## ordered MgSn₀.₅Ge₀.₅P₂ (No. 82), P monovacancy
r2SCAN with HSE06 band edges results
0–0 transition energy for hole capture starting from charge state -1: 1.21 eV
Franck–Condon relaxation energy on hole trapping by the -1 charge state: 0.28 eV
avg. phonon energy (h⁺ capture at q = -1): 24 meV
lower-bound Huang-Rhys factor for capture of a hole by the defect with charge -1: 11.9
classical energy barrier for hole capture by multiphonon emission at charge -1: 0.77 eV
peak emission energy E_em for hole capture at charge -1 (if radiative): 0.93 eV

## RhPd14Zn (Amm2)
DFT (r2SCAN) results
electric field gradient V_zz at Rh: -4.31 ×10²¹ V/m²
rhodium electric field gradient (EFG) asymmetry parameter: 0.73
electric field gradient V_zz at Zn: 0.82 ×10²¹ V/m²
zinc electric field gradient (EFG) asymmetry parameter: 0.02
abs(C_Q) for Zn: 2.42 MHz
maximum zinc nuclear quadrupole resonance (NQR) frequency: 0.726 MHz

## MgAlON (Pca21)
DFT (r2SCAN) results
largest ω_LO among the polar modes: 879 1/cm

## TlKCl₄ (No. 88)
hybrid DFT (HSE06) results
clamped-ion dielectric permittivity ε(∞): 2.91
optical refractive index: 1.71
optical anisotropy Δn: 0.013
sub-bandgap reflectance: 0.068
α_el: 16.4 Å³ per formula unit